Simulation summary

[r2SCAN shifted to the HSE06 gap] SrFeOSe (Cmc21): onset of direct absorption at 1 per μm = 2.91 eV, calculated onset above band gap = 0.17 eV, onset of direct absorption at 10 per μm = 2.97 eV, direct absorption at 589 nm = 0.00 per μm, efficiency of an ideal solar cell 0.5 μm thick by direct absorption = 5.5 %
[r2SCAN meta-GGA] La2Mg17 (P63/mmc): states at the Fermi level per eV per atom of its element (La 5d) = 1.39, states at the Fermi level per eV per atom of its element (La 4f) = 0.097